formula, space group, theory, remark, result
ThFe2B2, "Fddd, No. 70", r2SCAN, the magnetic order is undecided, total magnetic moment per formula unit 0.00 μB
Ca2Pd2Sn, "C2/c, No. 15", r2SCAN, -, net moment per formula unit 0.00 μB
FeNi3B2, Fmm2, r2SCAN, -, total spin moment per formula unit 3.04 μB
K2Mo3Te4, "Pm-3m, No. 221", r2SCAN, -, total magnetic moment 0.00 μB/formula unit
EuPtSi, "P2_13, No. 198", r2SCAN, -, magnetic moment per formula unit 6.95 μB
HgCdIn6Ge6Sb2O28, C2/m, r2SCAN, -, total spin moment per formula unit 0.00 μB
LiAc2TaO6, R-3, r2SCAN, -, total spin moment 0.00 μB/formula unit
Mo2N, "Fd-3m, No. 227", r2SCAN, -, M_tot per f.u. 0.00 Bohr magnetons
TiGeMoO6, "P-31c, No. 163", r²SCAN+U, -, net moment 0.00 μB/formula unit
Sr2Fe3O3S2, "Pbam, No. 55", r2SCAN, -, magnetic moment 0.00 μB per formula unit
EuIr2Sb2, "I4/mmm, No. 139", HSE06, another spin order may be lower, total magnetic moment per formula unit 7.10 μB
Rb2MnGeCl6, "Fm-3m, No. 225", HSE06, -, magnetic moment 0.00 μB per formula unit
Y2MnV2Si3O12, "I4_1/acd, No. 142", r²SCAN+U, -, total magnetic moment 0.00 μB/formula unit
L12 LaSn3, Pm-3m, PBE, -, magnetic moment per formula unit 0.00 μB
Gd3Ni2, "R-3, No. 148", r2SCAN, the magnetic order is undecided, total magnetic moment 23.13 μB per formula unit
CrNb10VAsTe15, Pm, r2SCAN, -, net magnetic moment 2.5 μB per formula unit